DFT results

V6Cr5Ge [Immm] was studied in r2SCAN, where its electrons per atom (filled shells, Ge 4p) equals 3.3 and its band centre from the Fermi level (filled shells, Ge 4p) equals -3.82 eV.